According to PBEsol with spin–orbit coupling, SrYPt₂As₂ (P6₃/mmc) has a phonon energy ħω below which 50% of the resistivity ρ(77 K) arises of 8.9 meV. According to r²SCAN, VGaAl2 (I4/mmm) has a phonon energy ħω below which 50% of the resistivity ρ(77 K) arises of 24 meV. According to r²SCAN, Ca₂Ni₂Rh (Immm) has a phonon energy ħω below which 50% of the resistivity ρ(77 K) arises of 14 meV. According to r²SCAN, BaSi6 (Cmcm) has a phonon energy ħω below which 50% of the resistivity ρ(77 K) arises of 11 meV.